Computed values

- Ga3 Ge2 La3 Zn1 (space group P-62m): r²SCAN unit cell volume (Z = 1) 206.7 Å³
- vanadium (space group Im-3m): SCAN unit cell volume (2 atoms) 26.53 Å³
- Ag1 O3 Pr1 (space group R-3c): SevenNet-0 (machine-learned potential) unit cell volume (hexagonal axes) 406.4 Å³, number of formula units Z 6, volume per atom 13.55 Å³
- Ag1 Al3 Eu1 (space group I4mm): PBEsol+U unit cell volume 208.0 Å³, number of formula units Z 2
- Cu2HgSiTe3Se (space group Cm): r2SCAN+rVV10 unit cell volume 418.6 Å³, number of formula units Z 2
- indium monosulfide (space group I4/mmm): WC unit cell volume 173.2 Å³, number of atoms in the cell 8
- Co1 Pd7 Si2 (space group I4/mmm): r²SCAN unit cell volume (Z = 2) 298.2 Å³
- Li1 Nb1 S2 (space group P-3m1): GGA-PBEsol unit cell volume (16 atoms) 251.5 Å³
- ZrMo2S8 (space group P-3m1): LDA unit cell volume (11 atoms) 256.3 Å³
- NiAs-type AuSn: AM05 unit cell volume (4 atoms) 91.21 Å³
- elpasolite dipotassium sodium hexafluoroaluminate: r²SCAN unit cell volume (40 atoms) 528.0 Å³
- AgSi2H2Br (space group P21/m): r²SCAN unit cell volume (Z = 2) 243.1 Å³
- F8 In1 Nb1 (space group C2/c): r2SCAN+rVV10 unit cell volume 560.4 Å³, number of atoms in the cell 40, volume per atom 14.01 Å³
- potassium calcium carbonate fluoride (space group P-6m2): r²SCAN unit cell volume (7 atoms) 99.54 Å³, volume per atom 14.22 Å³
- Nd1 Ni2 Si2 (space group I4/mmm): r2SCAN+rVV10 unit cell volume (10 atoms) 154.7 Å³
- Pd1 Sc1 Sn2 (space group P4/nmm): PET-OMat-S (machine-learned potential) unit cell volume 170.4 Å³, number of formula units Z 2